Simulation summary

iridium, dilute Sc solute; r²SCAN (remark: it replaces Ir); solution energy relative to the elemental solute -2.36 eV; solution energy referenced to the solute chemical potential at saturation 0.75 eV; solute misfit volume 2.9 Å³ per solute atom; vacancy–solute binding energy at the most strongly binding neighbor site -0.15 eV
W (Im-3m), dilute Sr solute; r²SCAN (remark: it replaces W); solution energy relative to the elemental solute 6.09 eV; solution energy referenced to the solute chemical potential at saturation 6.09 eV; solute misfit volume 7.6 Å³ per solute atom; vacancy–solute binding energy at the most strongly binding neighbor site 1.45 eV
dicobalt boride (I4/mcm, No. 140), dilute Ni solute; r²SCAN (remark: it replaces Co; with a chemical potential of 0.0 eV for the replaced atom); solution energy relative to the elemental solute 0.03 eV